At the r2SCAN meta-GGA level, La2AgAu4Si3 (P-4m2) shows a shortest Au–Si bond length of 2.41 Å, a shortest Ag–Au bond length of 2.65 Å and a shortest La–Si bond length of 3.35 Å. According to r²SCAN shifted to the HSE06 gap, Y₂Cu₂O₅ (Pnma) has a long-wavelength refractive index of 2.14, an ε∞ of 4.59, a RI at 589 nm of 2.39, a long-wavelength birefringence of 0.140, an optical anisotropy Δn (589 nm) of 0.333 and a direct optical absorption onset E_onset at 1 μm⁻¹ of 2.49 eV. According to r2SCAN meta-GGA, Li₂La₃Pb₄ (C2/m) has a Fermi-level DOS including spin-orbit effects of 0.46 per eV per atom. According to r2SCAN meta-GGA, Ba₂Pd₈As (Amm2) has a ρλ along the worst axis of 61.4 ×10⁻¹⁶ Ω m². At the r2SCAN meta-GGA level, ErRhSi (Pnma) shows an average interband ε₂ between 800 and 2500 nm of 28. At the r2SCAN meta-GGA level, the (111) surface plane of Ti₅Ir₃ (P4/mmm) shows a surface energy σ of 2.20 J m⁻². At the HSE06 hybrid DFT level, PdAuAgCu (P4mm) shows a Debye characteristic temperature from elastic data of 226.4 K. According to r²SCAN+rVV10, the neutral Al vacancy (V_Al) in CuAlCr₄Te₈ (F4̄3m) (μ_Al at the Al-rich limit) has an E_form of 1.57 eV. At the r2SCAN meta-GGA level, LaYAu₂Si₂ (P3̄m1) shows an electric field gradient Vzz at La of -1.57 ×10²¹ V/m², an asymmetry parameter of the electric field gradient at La of 0.00, a magnitude of CQ(La) of 7.80 MHz, a maximum lanthanum nuclear quadrupole resonance (NQR) frequency of 1.67 MHz, an electric field gradient Vzz at Y of -0.73 ×10²¹ V/m² and an asymmetry parameter of the electric field gradient at Y of 0.00. At the r2SCAN meta-GGA level, Ti5Fe3 (P4/mmm) shows a bulk modulus of 154 GPa. According to r²SCAN+U shifted to the HSE06 gap, K₃Cr₃TiO₈ (R3̄m) has a long-wavelength refractive index of 1.95, an ε∞ of 3.81, a RI at 589 nm of 2.00, a long-wavelength birefringence of 0.163, an optical anisotropy Δn (589 nm) of 0.183 and a νd of 30. At the r²SCAN+rVV10 level, ZrP₂Se₆ (P4₂/m) shows an elastic tensor component C16 of -2.4 GPa. According to r2SCAN meta-GGA, titanium aluminum carbide 312 MAX phase (temperature: 300 K) has a heat-carrier mean free path (median) of 51 nm, a median speed of heat-carrying phonons of 3.5 km/s and a median lifetime of heat-carrying phonons of 14 ps. According to r2SCAN meta-GGA, MnP-type ZrTe (Pnma) has an orbital-resolved DOS at EF for Zr 4d (eV⁻¹ per Zr atom) of 0.65, an orbital-resolved DOS at EF for Te 5s (eV⁻¹ per Te atom) of 0.008 and an orbital-resolved DOS at EF for Te 5p (eV⁻¹ per Te atom) of 0.049. At the r2SCAN meta-GGA level, HfFeNiAl (F4̄3m) shows an interband ε2 at 0.5 eV of 53, an interband ε2 at 0.75 eV of 38, an interband ε2 at 1 eV of 25, an interband ε2 at 1.25 eV of 21, an interband ε2 at 1.5 eV of 17 and an interband ε2 at 2 eV of 17. According to r2SCAN meta-GGA, the neutral H vacancy (V_H) (site 4 of 4) in a sheet of CuC₃NH₄I (40 atoms per supercell) has a total magnetization of the cell of 1 μ_B and a largest atomic spin magnetic moment of 0.153 μ_B.